r2SCAN gives the Zr_Si–S_O pair in quartz (SiO₂) in P3₂21 a transition level above valence band (+1/0) of 1.41 eV and a transition level above valence band (0/-1) of 6.16 eV.

HSE06 gives the Si_Al defect in monoclinic GaAlTe₃ in Cc a transition level above valence band (+1/-1) of 1.08 eV and a transition level below conduction band (+1/-1) of 0.33 eV.